Simulation summary

## Hg2Ga2O5 [R3m]
MACE-MPA-0+D3(BJ) (machine-learned potential) results
conventional cell volume (hexagonal axes, 27 atoms): 357.3 Å³
volume per atom: 13.23 Å³

## CaClI [C2/m]
r²SCAN+D3(BJ) results
volume of the conventional unit cell (Z = 4): 412.4 Å³

## awaruite (Ni3Fe)
PET-OMat-S (machine-learned potential) results
volume of the conventional unit cell (Z = 1): 44.03 Å³

## LiHoS2 [R-3m]
r²SCAN+rVV10 results
cell volume V (hexagonal axes): 238.1 Å³
number of atoms in the cell: 12
volume per atom: 19.84 Å³

## LiScS2 [P-6m2]
PBE results
unit cell volume: 84.49 Å³
number of atoms in the cell: 4

## CdCoO2 [P4/mmm]
PBE results
remark: not the ground state
cell volume (4 atoms): 47.61 Å³
volume per atom: 11.90 Å³

## CsW2(NO2)F14 [Pa-3]
r²SCAN+rVV10 results
unit cell volume (80 atoms): 1200 Å³

## NaPt5Be4 [Pmmm]
r²SCAN results
unit cell volume (10 atoms): 154.1 Å³

## NdPd4As2 [P42/mnm]
r²SCAN results
cell volume V: 245.0 Å³
number of atoms in the cell: 14
volume per atom: 17.50 Å³

## Al5N4As [I-4m2]
HSE06 results
unit cell volume (Z = 2): 244.7 Å³

## ZnTa2O6 [P321]
r²SCAN results
unit cell volume: 299.7 Å³
number of formula units Z: 3

## TmAgW2O8 [P2/c]
r²SCAN results
cell volume V (24 atoms): 299.0 Å³

## MgCdSSe [R3m]
vdW-DF results
unit-cell volume (hexagonal axes): 333.8 Å³
number of formula units Z: 3
volume per atom: 27.82 Å³

## Li2TiGeO5 [Pmn21]
r²SCAN results
volume of the unit cell (18 atoms): 193.3 Å³
volume per atom: 10.74 Å³

## HfTiW2Si2 [Amm2]
MACE-MPA-0 (machine-learned potential) results
volume of the unit cell: 186.6 Å³
number of formula units Z: 2

## Ge4SOSeTe [Pm]
optB86b-vdW results
unit-cell volume: 179.5 Å³
number of formula units Z: 1
volume per atom: 22.43 Å³

## Al3As2Sb [I-4m2]
MACE-MPA-0 (machine-learned potential) results
volume of the conventional unit cell: 303.1 Å³
number of formula units Z: 2

## Pb5CdSe3Te3 [P3m1]
GFN1-xTB (tight binding) results
unit cell volume: 334.7 Å³
number of atoms in the cell: 12

## VMoTe2 [P-3m1]
MACE-MPA-0 (machine-learned potential) results
unit-cell volume: 86.41 Å³
number of atoms in the cell: 4

## Fe7Co4Ni3 [P4/mmm]
PBEsol results
volume of the conventional unit cell (14 atoms): 154.0 Å³

## LaNiO2 [P4/mmm]
HSE03 results
unit cell volume (Z = 1): 52.62 Å³

## UOs2 [Fd-3m]
PET-OMat-S (machine-learned potential) results
cell volume: 428.9 Å³
number of atoms in the cell: 24
volume per atom: 17.87 Å³

## kesterite-type Cu2ZnSnSe4
SevenNet-0 (machine-learned potential) results
unit cell volume (16 atoms): 382.7 Å³
volume per atom: 23.92 Å³

## BiAs2PO6 [P-1]
r²SCAN+rVV10 results
conventional cell volume: 297.4 Å³
number of formula units Z: 2
volume per atom: 14.87 Å³